DFT results

Ge2S3Se in P3m1; PBE+D3(BJ); conventional cell volume: 120.6 Å³; number of atoms in the cell: 6
orthorhombic Na2FeO3 in Cmc2_1; r²SCAN+U; unit-cell volume (Z = 4): 291.4 Å³
triclinic AlPS2Se2 in P1; DFT-PBEsol; unit cell volume: 142.6 Å³; number of formula units Z: 1
orthorhombic Zr6SnSi2 in Pnma; DFT-r2SCAN; cell volume V: 754.9 Å³; number of atoms in the cell: 36
Ru3Ga2B2 in Cmmm; DFT-PBEsol; cell volume V (14 atoms): 157.0 Å³; volume per atom: 11.21 Å³
tetragonal Zn4HgO5 in I4/m; DFT (LDA); volume of the unit cell: 204.6 Å³; number of atoms in the cell: 20
monoclinic MnZr5N6 in C2/m; DFT-r2SCAN; unit cell volume: 285.4 Å³; number of formula units Z: 2; volume per atom: 11.89 Å³
monoclinic Ti2TaCrN3 in C2/m; DFT-r2SCAN; unit cell volume: 149.7 Å³; number of formula units Z: 2
monoclinic Y6TaNbO14 in C2; MACE-MPA-0+D3(BJ) (machine-learned potential); cell volume: 592.0 Å³; number of formula units Z: 2; volume per atom: 13.45 Å³
IrNiRhAl4 in Amm2; DFT-PBEsol; conventional cell volume: 198.6 Å³; number of formula units Z: 2; volume per atom: 14.19 Å³
tetragonal LaMn2Si2 in I4/mmm; DFT-PBEsol; unit cell volume: 164.7 Å³; number of formula units Z: 2
FeCo4Pt in P6/mmm; DFT-PBEsol; cell volume V: 68.95 Å³; number of atoms in the cell: 6